{"compound": "Tm5Pb3Ge (thulium lead germanide)", "space_group": "P63/mcm, #193", "method": "r²SCAN with the coupling to phonons", "electronic specific heat coefficient γ calculated with r2SCAN [mJ/(mol K²)]": 14.52}
{"compound": "Zr4BN2", "space_group": "Cmcm, #63", "method": "r²SCAN with the coupling to phonons", "electronic specific heat coefficient γ calculated with r2SCAN [mJ/(mol K²)]": 6.29}